untwinned (type-A) CoSi₂(111)/Si(111) heterointerface with Sb atoms occupying Si sites, 2D concentration of 1.95×10¹⁴ atoms per cm² by r2SCAN (remark: the contact is strongly strained; an idealized interface; this method failed its lab check) → energy of the substitutional solute deep inside the Si region, relative to the primary interface site 0.45 eV, relative energy ΔE (Si site, Si atomic layer 6, main interface site = 0) 0.36 eV, E(Si site, 3rd atomic layer of Si) − E(main interface site) 0.16 eV, energy at the substitutional site in the second Si atomic layer relative to the main interface site 0.03 eV, energy on the substitutional site in the first atomic layer of Si relative to the main interface site 0.00 eV, ΔE (substituting for Si in bulk CoSi₂, relative to the main interface site) 0.73 eV
AcBa₂NaSe₄ in P2/m by HSE06 → computed band-gap energy 2.28 eV
non-crystalline Ge-Zr-Nb-Si-O (cation ratio Ge:Zr:Nb:Si = 44:31:18:7) by r2SCAN (remark: a learned potential made the glass) → static relative permittivity ε_r 11.995
NbInTe₃ in Amm2 by r2SCAN+rVV10 → crystallographic density D_x 6.94 g/cm3, ΔE vs. competing phases 35 meV/atom, energy of cohesion 3.85 eV/atom, density of states at the Fermi level 0.49 per eV per atom
CuNi₂Sb in I4/mmm by r2SCAN → ΔH_f -0.06 eV/atom
Ru₃Ca₂O₁₀ in C2/m by r2SCAN → density of electronic states g(E) within roughly 0.4 eV on either side of the Fermi level 0.566 states/eV per atom
V3Al2C2N3 in R3m by PBEsol → ΔH_f -0.89 eV/atom
amorphous Sb50P11Se39 by r2SCAN with HSE06's shift (remark: a learned potential made the glass; this method failed a lab check: Tauc gap, between like materials) → computed Tauc-plot optical bandgap 0.606 eV
amorphous In94W6 oxide by r2SCAN (remark: a learned potential made the glass) → static relative permittivity ε_r 15.960
PuI₂ in P6₃mc by r2SCAN+rVV10 → exfoliation energy normalised by in-plane area 13.8 meV/Å^2, energy of exfoliation 72 meV/atom, density of states D(E_F) of the free-standing layer 0.65 per eV per atom, monolayer WF 3.85 eV
Zr4RhCu in Cmmm by r2SCAN → average QTAIM atomic volume of Zr 17.6 Å³, average QTAIM atomic volume of Rh 24.6 Å³, average QTAIM atomic volume of Cu 18.6 Å³
YSb₂ in C2/m by r2SCAN+rVV10 → unscreened plasma frequency 4.24 eV, rms band velocity at the Fermi level 8.29 ×10⁵ m/s, ρλ 26.5 ×10⁻¹⁶ Ω m², min. plasma freq. 1.64 eV, maximum plasma frequency 5.51 eV, product of resistivity and electron mean free path along the most favourable axis 16.7 ×10⁻¹⁶ Ω m²